Simulation summary

DFT-r2SCAN run on Pa2AsN2 (space group P-3m1) finished: real relative permittivity (n² − k²) at 633 nm = 20, imaginary part of the dielectric constant at a wavelength of 633 nm = 8.8
DFT-r2SCAN run on ScNbB4 (space group Immm) finished: real relative permittivity (n² − k²) at 633 nm = -1.1, imaginary part of the dielectric constant at a wavelength of 633 nm = 20
DFT-r2SCAN run on Pd5Sb2Se2 (space group C2/m) finished: real relative permittivity (n² − k²) at 633 nm = -9.8, imaginary part of the dielectric constant at a wavelength of 633 nm = 18
DFT-r2SCAN run on TiTa2Rh9 (space group P4/mmm) finished: real relative permittivity (n² − k²) at 633 nm = 16, imaginary part of the dielectric constant at a wavelength of 633 nm = 48
DFT-r2SCAN run on Sc2Ir6P (space group Fm-3m) finished: real relative permittivity (n² − k²) at 633 nm = 13, imaginary part of the dielectric constant at a wavelength of 633 nm = 33
DFT-r2SCAN run on ZrPd4Au3 (space group I4/mmm) finished: real relative permittivity (n² − k²) at 633 nm = 4.4, imaginary part of the dielectric constant at a wavelength of 633 nm = 32
r2SCAN+rVV10 run on Sc3In2Te6 (space group C2/m) finished: real relative permittivity (n² − k²) at 633 nm = 16, imaginary part of the dielectric constant at a wavelength of 633 nm = 9.3
DFT-r2SCAN run on LaPt2B (space group P6_222) finished: real relative permittivity (n² − k²) at 633 nm = 0.06, imaginary part of the dielectric constant at a wavelength of 633 nm = 15
DFT-r2SCAN run on Zr3PtN (space group Cmcm) finished: real relative permittivity (n² − k²) at 633 nm = -0.15, imaginary part of the dielectric constant at a wavelength of 633 nm = 21
DFT-r2SCAN run on DyPdIn (space group P-62m) finished: imaginary part of the dielectric constant at a wavelength of 633 nm = 15
DFT-r2SCAN run on Sr2MgAg3Ge4 (space group P-4m2) finished: real relative permittivity (n² − k²) at 633 nm = -4.1, imaginary part of the dielectric constant at a wavelength of 633 nm = 5.2
DFT-r2SCAN run on Ba2Au2Ge (space group C2/m) finished: real relative permittivity (n² − k²) at 633 nm = -3.3, imaginary part of the dielectric constant at a wavelength of 633 nm = 13